Calculated properties

r2SCAN meta-GGA gives HfN (space group No. 187) a total spin moment per formula unit of 0.00 μB.
r2SCAN meta-GGA gives CaCoRuAs2 (space group No. 119) a net moment of 0.00 μB/formula unit.
PBEsol+SOC predicts that CuNb2O6 (space group No. 12) (remark: not the ground state) has a total magnetic moment of 1.00 μB/formula unit.
r2SCAN+rVV10 predicts that CsErO2 (space group No. 61) (remark: 4f moments left out) has a total spin moment of 0.00 μB/formula unit.
PW91 predicts that Ni2Cu3 (space group No. 12) has a total magnetic moment of 0.00 μB per formula unit.
r2SCAN+rVV10 gives Zn2OTe (space group P1) (remark: the magnetic order is undecided) a magnetic moment of 0.1 μB/formula unit.
r2SCAN+rVV10 gives NaBeBO3 (space group No. 176) a total magnetic moment of 0.00 μB/formula unit.
DFT (PBEsol) gives Fe13Mn3 (space group P4/mmm) (remark: another spin order may be lower) a total spin moment of 30.02 μB per formula unit.
r2SCAN meta-GGA predicts that La6MgIn (space group No. 187) (remark: the magnetic order is undecided) has a total spin moment per formula unit of 0.99 μB.
r2SCAN meta-GGA predicts that In2W3N6 (space group No. 182) has a magnetic moment per formula unit of 0.00 μB.
HSE06 hybrid DFT gives MgBeGeO4 (space group No. 62) a magnetic moment per formula unit of 0.00 μB.
r2SCAN meta-GGA gives V5CrRu6 (space group No. 65) a total spin moment of 5.93 μB per formula unit.
r2SCAN+rVV10 predicts that HgBeSe2 (space group No. 122) has a net magnetic moment of 0.00 μB per formula unit.
r2SCAN+U gives K2MgV3F12 (space group C2/m) a magnetic moment of 7.00 μB/formula unit.
r2SCAN meta-GGA gives Nb4Sn2C3 (space group P-3m1) a magnetic moment per formula unit of 0.00 μB.
r2SCAN+rVV10 predicts that SrRuFeO6 (space group No. 149) (remark: other calculations of this phase find no net moment) has a magnetic moment per formula unit of 6.00 μB.
r2SCAN meta-GGA gives La3Po4 (space group No. 65) a magnetic moment of 0.00 μB/formula unit.
HSEsol gives MgCd7Al8Sb8Te8 (space group No. 1) a total spin moment of 0.00 μB/formula unit.
r2SCAN meta-GGA gives TaGaAl2 (space group No. 119) a total magnetic moment of 0.00 μB/formula unit.
DFT (PBEsol) predicts that La4Ce2CoSn2 (space group Amm2) (remark: another spin order may be lower) has a total spin moment of 1.99 μB per formula unit.
DFT (PBE) predicts that CrAs (space group No. 194) (remark: other calculations of this phase find no net moment) has a total magnetic moment of 2.48 μB per formula unit.
r2SCAN meta-GGA predicts that Sc5Ru (space group C2/m) has a total magnetic moment per formula unit of 0.00 μB.
HSE06 hybrid DFT predicts that Pd3Pt5Se8 (space group Pmmm) has a total spin moment per formula unit of 0.00 μB.
r2SCAN+U predicts that VO(SO4) (space group Cc) has a net magnetic moment of 0.00 μB/formula unit.